Simulation summary

Task: estimate the r²SCAN result for P<sub>6</sub>Pd<sub>5</sub>PtSr<sub>4</sub> (#71).
Answer: unit cell volume (32 atoms) 609.9 Å³

Q: What does PBEsol give for CdHg<sub>4</sub>S<sub>2</sub>Se<sub>3</sub> (#1)?
A: The unit cell volume is 274.0 Å³ and the number of atoms in the cell is 10.

Task: estimate the PBEsol result for GaIn<sub>3</sub>N<sub>4</sub> (#7).
Answer: unit cell volume 228.8 Å³ and number of formula units Z 2

Task: estimate the BLYP result for Au<sub>4</sub>LaSn<sub>4</sub>Sr (#99).
Answer: unit cell volume 279.3 Å³ and number of atoms in the cell 10

Q: What does r2SCAN+rVV10 give for MoPt<sub>2</sub>S<sub>12</sub>Sn<sub>2</sub>W (#5)?
A: The unit cell volume is 760.1 Å³ and the number of atoms in the cell is 36.

Q: What does SCAN give for CMg<sub>2</sub>Pt<sub>6</sub> (#225)?
A: The unit cell volume is 507.3 Å³ and the number of formula units Z is 4.

Task: estimate the r²SCAN result for Ba2LaZrO6 (C2/m).
Answer: unit cell volume (20 atoms) 336.8 Å³

Q: What does PBE0 give for Rb<sub>4</sub>SSe<sub>3</sub> (#156)?
A: The unit cell volume is 305.3 Å³, the number of atoms in the cell is 8 and the volume per atom is 38.16 Å³.

Task: estimate the r²SCAN result for FeO<sub>5</sub>SbSr (#15).
Answer: unit cell volume (32 atoms) 438.4 Å³ and volume per atom 13.70 Å³

Task: estimate the r²SCAN result for As<sub>3</sub>Ga<sub>2</sub>In (#8).
Answer: unit cell volume 590.1 Å³ and number of atoms in the cell 24

Task: estimate the rev-vdW-DF2 result for monoclinic Sn$_{4}$AsF$_{4}$Cl (No. 8).
Answer: unit cell volume (20 atoms) 424.1 Å³ and volume per atom 21.20 Å³

Task: estimate the PET-MAD-S 1.6 (machine-learned potential) result for CGeV<sub>2</sub> (#194).
Answer: unit cell volume (8 atoms) 94.38 Å³

Q: What does PBE+U give for Gd3Pd6Sb5 (Pmmn)?
A: The unit cell volume (28 atoms) is 603.1 Å³.

Q: What does r²SCAN give for AsFe<sub>3</sub>P<sub>2</sub> (#14)?
A: The unit cell volume (24 atoms) is 291.6 Å³.

Task: estimate the r2SCAN0 result for LiBaAlF6 (F-43m).
Answer: unit cell volume 466.9 Å³, number of formula units Z 4 and volume per atom 12.97 Å³

Q: What does HSE06 give for AgFeO<sub>4</sub> (#82)?
A: The unit cell volume is 180.6 Å³ and the number of atoms in the cell is 12.

Q: What does mBEEF give for GeVW (#129)?
A: The unit cell volume is 89.21 Å³, the number of atoms in the cell is 6 and the volume per atom is 14.87 Å³.

Task: estimate the PET-OMat-S+D3(BJ) (machine-learned potential) result for Ta2Mo2O11 (R-3m).
Answer: unit cell volume (hexagonal axes) 707.5 Å³ and number of formula units Z 3

Task: estimate the r²SCAN result for NpS<sub>2</sub>Sr (#166).
Answer: unit cell volume (hexagonal axes, Z = 3) 299.0 Å³ and volume per atom 24.92 Å³

Q: What does r²SCAN give for orthorhombic N<sub>4</sub>Zr<sub>3</sub>?
A: The unit cell volume (28 atoms) is 347.8 Å³.

Q: What does PBEsol give for MgPdSi<sub>2</sub>Sr (#119)?
A: The unit cell volume is 192.7 Å³ and the number of formula units Z is 2.

Task: estimate the PBEsol result for AgCa<sub>2</sub>InTe<sub>4</sub> (#10).
Answer: unit cell volume 231.9 Å³, number of formula units Z 1 and volume per atom 28.99 Å³

Q: What does PBEsol give for GeO<sub>8</sub>Sn<sub>2</sub>Zr (#82)?
A: The unit cell volume is 261.7 Å³ and the number of formula units Z is 2.

Task: estimate the r2SCAN+rVV10 result for Ag<sub>2</sub>SbY<sub>5</sub> (#140).
Answer: unit cell volume 849.0 Å³ and number of formula units Z 4

Task: estimate the HSE06 result for As<sub>2</sub>AuSi<sub>4</sub> (#12).
Answer: unit cell volume 267.1 Å³, number of formula units Z 2 and volume per atom 19.08 Å³

Q: What does r²SCAN give for Ca3AgSi3 (Imm2)?
A: The unit cell volume (14 atoms) is 329.0 Å³.

Task: estimate the r2SCAN+D3 result for ClOV (#59).
Answer: unit cell volume 97.44 Å³ and number of atoms in the cell 6

Task: estimate the rMS-RPBEl result for IrMo<sub>2</sub>Ni (#123).
Answer: unit cell volume (4 atoms) 55.23 Å³

Q: What does PBEsol give for CNNbZr (#160)?
A: The unit cell volume (hexagonal axes, Z = 3) is 137.5 Å³.

Q: What does r2SCAN+rVV10 give for NaLi2BiCl6 (R-3)?
A: The unit cell volume (hexagonal axes) is 717.3 Å³ and the number of formula units Z is 3.

Q: What does r2SCAN+rVV10 give for O<sub>5</sub>P<sub>2</sub> (#166)?
A: The unit cell volume (hexagonal axes) is 232.3 Å³ and the number of formula units Z is 3.

Task: estimate the LDA result for Pd<sub>2</sub>Zn (#139).
Answer: unit cell volume (Z = 2) 81.18 Å³